First-principles data

MS2 predicts that Th2S3 (Pnma) has a unit cell volume of 458.4 Å³ and a number of formula units Z of 4.
r²SCAN predicts that Cd₂GeSiN₄ (I4̄, tetragonal) has a unit cell volume of 198.1 Å³ and a number of formula units Z of 2.
PBEsol predicts that PrSCl (P4/nmm, tetragonal) has a unit cell volume of 129.3 Å³, a number of formula units Z of 2 and a volume per atom of 21.54 Å³.
PET-OMAD-S (machine-learned potential) predicts that B₂AlAs₃ (I4̄m2, tetragonal) has a unit cell volume (12 atoms) of 197.0 Å³ and a volume per atom of 16.41 Å³.
r²SCAN gives KB₃H₈ (Cmcm, orthorhombic) a unit cell volume (Z = 4) of 464.6 Å³.
PBEsol gives BiSc (P6₃/mmc, hexagonal) a unit cell volume (Z = 4) of 211.7 Å³.
r²SCAN predicts that BeNaSb (P6₃/mmc, hexagonal) has a unit cell volume (Z = 2) of 138.7 Å³.
PBE gives CsK (Cmcm) a unit cell volume of 760.2 Å³, a number of formula units Z of 4 and a volume per atom of 95.03 Å³.
HSE06 gives BiGaO3 (P21/c) a unit cell volume (20 atoms) of 294.7 Å³ and a volume per atom of 14.74 Å³.
PBEsol predicts that Cd₂SrSb₂ (P3̄m1, trigonal) has a unit cell volume of 148.4 Å³ and a number of formula units Z of 1.
HSE06 gives LiNbO3-type ZnTiO3 (R3c) a unit cell volume (hexagonal axes) of 306.9 Å³ and a number of formula units Z of 6.
PBEsol predicts that SiSn (P63mc) has a unit cell volume of 107.6 Å³ and a number of formula units Z of 2.
r2SCAN+U predicts that Sr2PaNpO6 (P21/c) has a unit cell volume of 326.6 Å³ and a number of atoms in the cell of 20.
PBEsol gives LiSr₂O₂I (R3̄m, rhombohedral) a unit cell volume (hexagonal axes) of 416.3 Å³ and a number of formula units Z of 3.
r2SCAN+U+rVV10 predicts that Mn₂SrO₄ (P1̄, triclinic) has a unit cell volume of 184.1 Å³ and a number of formula units Z of 2.
PBE predicts that SiGe₂C₂ (Cm, monoclinic) has a unit cell volume of 281.4 Å³ and a number of formula units Z of 4.
PBE predicts that Pb₂ScSbO₆ (Imm2, orthorhombic) has a unit cell volume (20 atoms) of 278.6 Å³.
r²SCAN gives TiRu3Al2 (P-3m1) a unit cell volume (Z = 1) of 81.99 Å³.
r²SCAN predicts that CeCs₂Cl₆ (Fm3̄m, cubic) has a unit cell volume of 1226 Å³, a number of atoms in the cell of 36 and a volume per atom of 34.07 Å³.
optB86b-vdW predicts that Ba17O16 (I4/m) has a unit cell volume of 1434 Å³ and a number of formula units Z of 2.
r²SCAN gives AlCo₂Y₂ (Immm, orthorhombic) a unit cell volume of 191.2 Å³, a number of formula units Z of 2 and a volume per atom of 19.12 Å³.
r2SCANh gives TiBeN₂ (P3m1, trigonal) a unit cell volume (Z = 1) of 35.12 Å³ and a volume per atom of 8.780 Å³.
r2SCAN+U gives FeNa₃F₆ (R3, rhombohedral) a unit cell volume (hexagonal axes, 30 atoms) of 384.9 Å³.
r²SCAN predicts that Ni₃PdGe₂ (P4mm, tetragonal) has a unit cell volume of 77.19 Å³ and a number of atoms in the cell of 6.